PBE+D3 gives C5PbSi4 (R3m, No. 160) an enthalpy of formation of 0.27 eV per atom.
r2SCAN+rVV10 gives PbS4Se2Sn5 (Amm2, No. 38) an enthalpy of formation of -0.50 eV per atom.